Simulation summary

| crystal | space group | functional | remark | result |
|---|---|---|---|---|
| Y3Ag4Ge2Si2 | Immm | r2SCAN meta-GGA | - | unit cell volume 431.0 Å³; number of atoms in the cell 22 |
| HfSiC2 | R3m | MACE-MPA-0 (machine-learned potential) | - | unit cell volume (hexagonal axes) 161.4 Å³; number of formula units Z 3 |
| MoSiO5 | Cc | r²SCAN+rVV10 | - | unit cell volume (Z = 4) 360.9 Å³; volume per atom 12.89 Å³ |
| InGa3AsBi3 | Amm2 | DFT (PBEsol) | - | unit cell volume 492.3 Å³; number of atoms in the cell 16 |
| MgGa2Te4 | Ama2 | r2SCAN meta-GGA | - | unit cell volume (28 atoms) 915.7 Å³ |
| PbGe | F-43m | DFT (PBEsol) | - | unit cell volume (8 atoms) 252.7 Å³ |
| Cu2GeP2Cl2 | Fmm2 | PET-OMat-S (machine-learned potential) | - | unit cell volume (28 atoms) 588.1 Å³ |
| TaAl | Cmcm | DFT (PBEsol) | - | unit cell volume (8 atoms) 130.9 Å³ |
| SrGeF6 | Immm | HSE06 hybrid DFT | - | unit cell volume 299.6 Å³; number of formula units Z 2; volume per atom 18.73 Å³ |
| L12 PtCu3 | - | PET-OMat-S (machine-learned potential) | - | unit cell volume 51.35 Å³; number of formula units Z 1 |
| PbO | Cmce | r²SCAN+rVV10 | doubtful | unit cell volume (Z = 8) 290.1 Å³; volume per atom 18.13 Å³ |
| Ge2Si | I-4m2 | DFT (PBEsol) | - | unit cell volume (12 atoms) 263.2 Å³ |